Calculated properties

a-Se$_{40}$S$_{23}$Sb$_{21}$Ge$_{16}$ | r2SCAN+rVV10 (remark: a learned potential made the glass; this method failed its lab check; its conductivities tend to be low) | vibrational thermal conductivity at 100 K in the Allen–Feldman model: 0.135 W/m·K | vibrational thermal conductivity at 150 K in the Allen–Feldman model: 0.145 W/m·K | vibrational thermal conductivity at 200 K in the Allen–Feldman model: 0.150 W/m·K | vibrational thermal conductivity at 250 K in the Allen–Feldman model: 0.152 W/m·K | vibrational thermal conductivity at 400 K in the Allen–Feldman model: 0.155 W/m·K | vibrational thermal conductivity at 500 K in the Allen–Feldman model: 0.156 W/m·K
cubic FeNi$_{3}$(100) on cubic Cs$_{2}$ZrCl$_{6}$(100) | r2SCAN+rVV10 (remark: this method failed a lab check: work of separation) | work of separation per unit area: 0.313 J/m²